## B1 hafnium nitride, temp. 600 K
r2SCAN results
median free path (heat carriers): 140 nm
median speed (heat carriers): 2.8 km/s
median lifetime (heat carriers): 44 ps

## monoclinic TeSe₅ (space group C2)
r²SCAN+rVV10 and r²SCAN results
remark: signs depend on the cell's orientation
piezoelectric strain coefficient (d34): -0.7 pC/N
piezoelectric strain coefficient (d36): 7.0 pC/N

## Zr2TiNiPd3As4 (space group Pm)
r2SCAN results
field gradient Vzz (Ti): -3.02 ×10²¹ V/m²
field gradient's asymmetry (Ti): 0.94
quadrupole coupling size (Ti): 18.0 MHz
highest NQR line (Ti): 3.49 MHz
field gradient Vzz (Ni): 0.56 ×10²¹ V/m²
field gradient's asymmetry (Ni): 0.91

## tetragonal Ta₅CrRu₄ (space group P4/mmm)
r2SCAN results
shear modulus: 98.6 GPa
Young's modulus: 262 GPa
Poisson ratio: 0.33
density: 14.5 g/cm³
hydrostatic bulk modulus: 257 GPa
universal anisotropy index: 0.28

## rhombohedral indium monotelluride (space group R3̄m), In vacancy
HSE06 results
remark: further charges may be stable
transition level above valence band (0/-1): 0.03 eV
transition level below conduction band (0/-1): 0.93 eV

## tetragonal LaIr₂As₂ (space group P4/nmm)
r2SCAN results
net magnetic moment: 0.00 μB per atom

## cubic Sr₂RuH₆ (space group Fm3̄m)
r2SCAN results
calculated band gap: 2.57 eV

## monoclinic Ag₅AtF₄ (space group C2/m)
r2SCAN results
mean Bader charge (Ag): 0.62 e
mean Bader charge (At): -0.10 e
mean Bader charge (F): -0.75 e

## orthorhombic EuAu₂ (space group Imma)
r2SCAN results
elastic constant (C44): 22.1 GPa
elastic constant (C55): 21.0 GPa
elastic constant (C66): 21.5 GPa

## tetragonal Mg₄Ir₃Zn (space group I4/mmm)
r2SCAN results
permittivity at 633 nm (ε1): -13
permittivity at 633 nm (ε2): 19

## monoclinic CsRbCdSn (space group P2₁/m)
r2SCAN results
mean Bader basin volume (Cs): 45.1 Å³
mean Bader basin volume (Rb): 34.6 Å³
mean Bader basin volume (Cd): 40.1 Å³
mean Bader basin volume (Sn): 57.5 Å³

## 66.7Al₂O₃·23.8B₂O₃·9.5ZrO₂ glass
r²SCAN+rVV10 results
remark: a learned potential made the glass
density: 3.09 g/cm³

## orthorhombic Mg₇Ni₂In₂ (space group Immm)
r2SCAN results
remark: metallic, and in good metals electrons carry most of the heat
bulk over shear modulus: 1.94
longitudinal sound speed: 4.86 km/s
transverse sound speed: 2.69 km/s
mean sound speed: 3.00 km/s
Debye temperature: 333 K
minimum lattice thermal conductivity: 0.79 W/(m K)

## BaTiAs2 (space group Cmcm)
r²SCAN+rVV10 results
volume: 26.1 Å³ per atom

## LaIr2Al10 (space group Cmcm)
r2SCAN results
calculated band gap: 0.00 eV

## V2WO8 (space group Cm)
r2SCAN results
hole mass (along c): 1.2 m_e
hole mass (along b): 3.0 m_e
hole mass (along a): 13 m_e

## tetragonal Ta₂VRh₉ (space group P4/mmm)
r2SCAN results
quadrupole coupling size (V): 0.229 MHz
highest NQR line (V): 0.049 MHz

## monoclinic SrCa₅Mn₄Ga₂O₁₆ (space group Pm)
r²SCAN+U results
field gradient Vzz (Sr): 4.10 ×10²¹ V/m²
field gradient's asymmetry (Sr): 0.65
quadrupole coupling size (Sr): 30.2 MHz
highest NQR line (Sr): 4.86 MHz

## orthorhombic CsTl₅Bi₂ (space group Immm)
r2SCAN results
formation energy: -0.13 eV per atom

## hexagonal Mg₂Ir₁₂Si₇ (space group P6̄)
PBEsol+DMFT at 600 K with a fixed double counting results
magnetic ions' share of the states at the poorer edge of the gap by DMFT, taken as 0 if there is no gap or a wide band sets it: 0.00 %

## tetragonal CuAl₂AsSe₂ (space group I4̄m2)
r2SCAN results
mean electron effective mass: 0.24 electron masses

## HfZr2Se6 (space group P-31m)
r²SCAN+rVV10 results
volume: 25.5 Å³ per atom

## orthorhombic Ti₃Sn₇O₂₀ (space group Cmmm), Ti vacancy, crystallographic site 2a located at 0, 0, 0
r²SCAN with HSE06 band edges results
zero phonon line (electron capture at charge -3): 1.80 eV
relaxation energy (electron capture at charge -3): 0.83 eV
mean phonon energy (electron capture at charge -3): 67 meV
lower bound on the Huang Rhys factor (electron capture at charge -3): 12.3
classical barrier to nonradiative capture (electron capture at charge -3): 0.28 eV
emission peak if radiative (electron capture at charge -3): 0.97 eV

## bridgmanite (MgSiO3) (space group Pnma), Li on Mg's site
HSE06 results
remark: further charges may be stable
transition level above valence band (+1/0): 0.34 eV
transition level below conduction band (+1/0): 7.59 eV
transition level above valence band (0/-1): 0.68 eV
transition level below conduction band (0/-1): 7.25 eV

## rhombohedral LiAg₂LaCl₆ (space group R3)
r²SCAN+rVV10 shifted to the HSE06 gap results
onset of direct absorption at 1 per μm: 4.70 eV
calculated onset above band gap: 0.35 eV
onset of direct absorption at 10 per μm: 5.35 eV
direct absorption at 589 nm: 0.00 per μm
efficiency of an ideal solar cell 0.5 μm thick by direct absorption: 0.0 %

## NaCl-type barium telluride, Te vacancy
r²SCAN+rVV10 with HSE06 band edges results
remark: further charges may be stable
zero phonon line (electron capture at charge +2): 1.16 eV
relaxation energy (electron capture at charge +2): 0.36 eV
mean phonon energy (electron capture at charge +2): 11 meV
lower bound on the Huang Rhys factor (electron capture at charge +2): 32.1
classical barrier to nonradiative capture (electron capture at charge +2): 0.44 eV
emission peak if radiative (electron capture at charge +2): 0.79 eV

## tetragonal SrMg₆Zn₂ (space group P4/mmm)
r2SCAN results
permittivity at 633 nm (ε1): -21
permittivity at 633 nm (ε2): 18

## tetragonal dicobalt boride (space group I4/mcm)
r2SCAN results
percent change of axes for 1 percent of volume (a): 0.30
percent change of axes for 1 percent of volume (c): 0.40

## monoclinic Rb₄PdO₄ (space group C2/m)
HSE06 results
sizes of the largest moments within atomic spheres (Pd): 0.67 μB
sizes of the largest moments within atomic spheres (O): 0.34 μB

## MgCd3Se2S2 (space group Cmm2)
r²SCAN+D3(BJ)-ATM results
static dielectric constant: 8.5

## monoclinic MnTcCl₆ (space group C2)
r²SCAN+U+rVV10 shifted to the HSE06 gap results
refractive index at 589 nm (nearly perpendicular to the ab plane): 2.11
refractive index at 589 nm (along b): 2.24
refractive index at 589 nm (at 3° from a): 2.26

## monoclinic C₄H₁₄F₄N₂Si (space group P2₁/c)
r²SCAN+rVV10 results
mean Bader charge (N): -1.31 e
mean Bader charge (H): 0.15 e
mean Bader charge (Si): 3.35 e
mean Bader charge (C): 0.15 e
mean Bader charge (F): -0.87 e